DFT-r2SCAN gives Pd2Ni3Ti4 (space group C2/m) an energy above the convex hull of 93 meV/atom, an atomization energy per atom of 4.94 eV per atom, a DOS at EF of 0.77 per eV per atom, an unrenormalized Sommerfeld coefficient γ0 of 16.20 mJ/(mol K²) and a theoretical density of 7.72 g/cm3.
PET-OMat, harmonic, on a structure that the potential relaxed and DFT didn't gives Gd2Sr2O5 (space group Pbam) an edge ratio ν_high/ν_low of the lowest-lying vibrational band gap predicted by an ML potential (1 for a gapless spectrum) of 1, a vibrational zero-point energy calculated with a machine learning force field of 45.0 meV/atom and a vibrational contribution to the entropy at T = 298 K (ML potential) of 240.3 J/(mol K).
DFT-r2SCAN gives ScZrGe2 (space group P2/c) an energy above the convex hull of 4 meV/atom, an atomization energy per atom of 5.25 eV per atom, a DOS at EF of 0.30 per eV per atom, an unrenormalized Sommerfeld coefficient γ0 of 2.84 mJ/(mol K²) and a theoretical density of 6.17 g/cm3.
PBEsol+DMFT gives Fe6Mn (space group C2/m) (remark: not the ground state) a coefficient of the T-linear term in the electronic heat capacity of 52.948 mJ/(mol K²).
DFT-r2SCAN gives In3Ca9O2 (space group C2/m) a vibrational entropy at 50 K of 60 J/(mol K), a vibrational entropy at 100 K of 181 J/(mol K), a vibrational entropy at 200 K of 368 J/(mol K), a vibrational entropy at 298 K of 496 J/(mol K), a vibrational entropy at 600 K of 731 J/(mol K) and a vibrational entropy at 1000 K of 909 J/(mol K).
DFT-r2SCAN gives MgCN2 (space group R-3m) an average atomic volume at 300 K of 11.04 Å^3/atom, a density at 300 K of 2.42 g/cm3, a static bulk modulus B0 of 96 GPa, a 0 K bulk modulus of 92 GPa, a 300 K bulk modulus of 90 GPa and a constant-pressure heat capacity at 300 K of 65.2 J/(mol K).
PET-OMAD-S (machine-learned potential) gives RuNbWTa (space group F-43m) a lowest zone-center optical phonon frequency (negative if imaginary) of 140.0 cm⁻¹, a mean linear thermal expansivity at 300 K of 6.537 ppm/°C, a Grüneisen γ(300 K) of 1.919, an isobaric heat capacity at 300 K of 95.48 J/(mol K) and an entropy (298.15 K) of 133.24 J/(mol K).
DFT-r2SCAN gives IrNb5 (space group Cmmm) an energy above the convex hull of 55 meV/atom, an atomization energy per atom of 6.82 eV per atom, a DOS at EF of 0.71 per eV per atom, an unrenormalized Sommerfeld coefficient γ0 of 10.02 mJ/(mol K²), a theoretical density of 10.55 g/cm3 and a formation energy with SOC of -0.276 eV per atom.
DFT-r2SCAN gives Bi2YO4I (space group P4/mmm) a vibrational entropy at 50 K of 30.4 J/(mol K), a vibrational entropy at 100 K of 80.8 J/(mol K), a vibrational entropy at 200 K of 165.6 J/(mol K), a vibrational entropy at 298 K of 230.4 J/(mol K), a vibrational entropy at 600 K of 358.4 J/(mol K) and a vibrational entropy at 1000 K of 457.6 J/(mol K).
r2SCAN+rVV10 gives Y6Bi2As3Te (space group C2/m) an energy above the convex hull of 20 meV/atom, an atomization energy per atom of 5.15 eV per atom, a DOS at EF of 0.20 per eV per atom, an unrenormalized Sommerfeld coefficient γ0 of 5.5 mJ/(mol K²), a theoretical density of 6.62 g/cm3 and a formation energy with SOC of -1.569 eV per atom.
PBEsol+DMFT gives V2Cr2Al5 (space group Immm) (+2% biaxial strain in the (001) plane) a coefficient of the T-linear term in the electronic heat capacity of 54.819 mJ/(mol K²).
DFT-r2SCAN predicts that MgPtB2O6 (space group R-3) has a CV at 50 K of 11 J/(mol K), a CV at 100 K of 43 J/(mol K), a CV at 200 K of 107 J/(mol K), a CV at 298 K of 148 J/(mol K), a CV at 600 K of 208 J/(mol K) and a CV at 1000 K of 232 J/(mol K).
DFT-r2SCAN gives Ti7TaN8 (space group Fm-3m) a vibrational entropy at 50 K of 8 J/(mol K), a vibrational entropy at 100 K of 50 J/(mol K), a vibrational entropy at 200 K of 162 J/(mol K), a vibrational entropy at 298 K of 267 J/(mol K), a vibrational entropy at 600 K of 504 J/(mol K) and a vibrational entropy at 1000 K of 699 J/(mol K).
PBEsol+DMFT gives CoRu7 (space group Fm-3m) a coefficient of the T-linear term in the electronic heat capacity of 24.280 mJ/(mol K²).
DFT-r2SCAN predicts that SnSiO4 (space group Cmmm) has a lowest zone-center optical phonon frequency (negative if imaginary) of 149.3 cm⁻¹, a mean linear thermal expansivity at 300 K of 4.085 ppm/°C, a Grüneisen γ(300 K) of 1.129, an isobaric heat capacity at 300 K of 100.20 J/(mol K) and an entropy (298.15 K) of 80.94 J/(mol K).
r2SCAN+rVV10, harmonic predicts that HgAg2GeTeS3 (space group P1) (element: Ge) has a r2SCAN first phonon gap ω_top/ω_bottom (no gap = 1) of 1.08, a DFT-r2SCAN zero point energy of 28.7 meV/atom, a vibrational entropy S_vib at 298 K (r2SCAN) of 330.4 J/(mol K), a germanium phonon band centre ωav (r2SCAN) of 196 cm⁻¹, a mean force constant of Ge (r2SCAN) of 217 N/m and an RMS displacement of Ge along one axis at 0 K (r2SCAN) of 0.0435 Å.
PBEsol+DMFT gives PdReO4 (space group P21/c) a coefficient of the T-linear term in the electronic heat capacity of 6.966 mJ/(mol K²).
PBEsol+DMFT predicts that NiRhPdGa (space group F-43m) (+2% biaxial strain in the (001) plane) has a coefficient of the T-linear term in the electronic heat capacity of 35.496 mJ/(mol K²).
DFT-r2SCAN gives Rh3Zn2Ga (space group P-3m1) an energy above the convex hull of 0.0 meV/atom, an atomization energy per atom of 4.29 eV per atom, a DOS at EF of 0.33 per eV per atom, an unrenormalized Sommerfeld coefficient γ0 of 4.62 mJ/(mol K²) and a theoretical density of 10.58 g/cm3.
DFT-r2SCAN gives Chevrel-phase PuMo6Se8 (space group R-3) an energy above the convex hull of 0.0 meV/atom, an atomization energy per atom of 4.64 eV per atom, a DOS at EF of 0.49 per eV per atom, an unrenormalized Sommerfeld coefficient γ0 of 17.4 mJ/(mol K²), a theoretical density of 7.71 g/cm3 and a formation energy with SOC of -0.814 eV per atom.
DFT-r2SCAN gives Al4ZnAg3 (space group Immm) an energy above the convex hull of 83 meV/atom, an atomization energy per atom of 3.01 eV per atom, a DOS at EF of 0.29 per eV per atom, an unrenormalized Sommerfeld coefficient γ0 of 5.36 mJ/(mol K²) and a theoretical density of 6.01 g/cm3.
DFT-r2SCAN gives LaGe5 (space group Immm) a CV at 50 K of 66.6 J/(mol K), a CV at 100 K of 115.2 J/(mol K), a CV at 200 K of 139.2 J/(mol K), a CV at 298 K of 144.6 J/(mol K), a CV at 600 K of 148.2 J/(mol K) and a CV at 1000 K of 149.4 J/(mol K).
DFT-r2SCAN predicts that La4Ag2In5 (space group P2/m) has an energy above the convex hull of 114 meV/atom, an atomization energy per atom of 3.54 eV per atom, a DOS at EF of 0.79 per eV per atom, an unrenormalized Sommerfeld coefficient γ0 of 20.6 mJ/(mol K²) and a theoretical density of 7.25 g/cm3.
When TaBe12 (I4/mmm) is measured, the density is 4.18 g/cm³ (X-ray density). DFT-r2SCAN gives TaBe12 (space group I4/mmm) an energy above the convex hull of 0.0 meV/atom, an atomization energy per atom of 4.27 eV per atom, a DOS at EF of 0.19 per eV per atom, an unrenormalized Sommerfeld coefficient γ0 of 5.7 mJ/(mol K²), a theoretical density of 4.29 g/cm3 and a formation energy with SOC of -0.150 eV per atom.